| formula | symmetry | theory | remark | result |
|---|---|---|---|---|
| WCoGe | Pnma, #62 | SevenNet-l3i5 (machine-learned potential) | doubtful: it relaxed to a cell whose proportions differ from the given one's by over 8% | cell volume 161.1 Å³; number of formula units Z 4; volume per atom 13.43 Å³ |
| Ag3Sn | P63/mmc | r²SCAN | - | cell volume 151.0 Å³; number of formula units Z 2 |
| CuSe6Br2 | P-1, #2 | r²SCAN | - | cell volume 247.9 Å³; number of atoms in the cell 9; volume per atom 27.54 Å³ |
| MgHg3Te4 | Amm2, #38 | r²SCAN | - | cell volume 561.6 Å³; number of formula units Z 2 |
| Zn2Mn2Nb2O9 | P-3c1 | r²SCAN+U | - | cell volume (Z = 2) 341.4 Å³ |
| Cu2V2O7 | C2/m | r²SCAN+U | - | cell volume 288.0 Å³; number of atoms in the cell 22 |
| TiRuBi2O8 | Amm2, #38 | r²SCAN | - | cell volume 313.1 Å³; number of atoms in the cell 24 |
| marcasite-type RuAs2 | Pnnm, #58 | GGA-PBEsol | - | cell volume 99.43 Å³; number of formula units Z 2 |
| Y2CrO6 | I-42m, #121 | r²SCAN | - | cell volume 243.4 Å³; number of formula units Z 2; volume per atom 13.52 Å³ |
| TiNbRu2 | P4/mmm, #123 | GGA-PBEsol | - | cell volume 58.96 Å³; number of formula units Z 1 |
| B2NAs | Cm, #8 | LDA | - | cell volume 83.10 Å³; number of atoms in the cell 8 |
| AlB2P2As | I-4m2, #119 | r²SCAN+D4 | - | cell volume (12 atoms) 179.4 Å³ |